{"formula": "LaTe", "sg": "P63/mmc", "xc": "r2SCAN+rVV10", "density of states at the Fermi level with spin-orbit coupling [per eV per atom]": 0.24}
{"formula": "Cu3PtPd2", "sg": "Cmmm", "xc": "DFT-r2SCAN", "density of states at the Fermi level with spin-orbit coupling [per eV per atom]": 0.59}
{"formula": "YSc2PtGa3Ge2", "sg": "Amm2", "xc": "DFT-r2SCAN", "density of states at the Fermi level with spin-orbit coupling [per eV per atom]": 0.44}
{"formula": "Sn4AgRh", "sg": "I4/mcm", "xc": "DFT-r2SCAN", "density of states at the Fermi level with spin-orbit coupling [per eV per atom]": 0.31}
{"formula": "CaPt2AlSi", "sg": "I-4m2", "xc": "DFT-r2SCAN", "density of states at the Fermi level with spin-orbit coupling [per eV per atom]": 0.43, "binding energy per atom relative to free atoms (SOC included) [eV per atom]": 5.13}
{"formula": "PbPdO2", "sg": "Imma", "xc": "DFT-r2SCAN", "density of states at the Fermi level with spin-orbit coupling [per eV per atom]": 0.014}
{"formula": "ordered ZrSb0.5P0.5", "sg": "P6_3/mmc", "xc": "DFT-r2SCAN", "density of states at the Fermi level with spin-orbit coupling [per eV per atom]": 0.25}
{"formula": "PbY2I2", "sg": "P-3m1", "xc": "r2SCAN+rVV10", "density of states at the Fermi level with spin-orbit coupling [per eV per atom]": 0.09}
{"formula": "Mn3NaI8", "sg": "R-3m", "xc": "r2SCAN+U+rVV10", "density of states at the Fermi level with spin-orbit coupling [per eV per atom]": 0.68}
{"formula": "L12 Pd3Pt", "sg": "Pm-3m", "xc": "DFT-r2SCAN", "density of states at the Fermi level with spin-orbit coupling [per eV per atom]": 1.49}
{"formula": "Zr6CBi", "sg": "R-3", "xc": "DFT-r2SCAN", "density of states at the Fermi level with spin-orbit coupling [per eV per atom]": 0.42}
{"formula": "Ni3Ta4Te16", "sg": "C2/m", "xc": "r2SCAN+rVV10", "density of states at the Fermi level with spin-orbit coupling [per eV per atom]": 0.22}
{"formula": "Au5Si2Bi2", "sg": "P-1", "xc": "DFT-r2SCAN", "density of states at the Fermi level with spin-orbit coupling [per eV per atom]": 0.30}
{"formula": "FeRh3Sb8", "sg": "P2/m", "xc": "DFT-r2SCAN", "density of states at the Fermi level with spin-orbit coupling [per eV per atom]": 0.24}
{"formula": "ReDy2C2", "sg": "Pnma", "xc": "DFT-r2SCAN", "density of states at the Fermi level with spin-orbit coupling [per eV per atom]": 0.38}
{"formula": "Ir3La6O", "sg": "Cmc2_1", "xc": "DFT-r2SCAN", "density of states at the Fermi level with spin-orbit coupling [per eV per atom]": 0.63, "binding energy per atom relative to free atoms (SOC included) [eV per atom]": 5.68}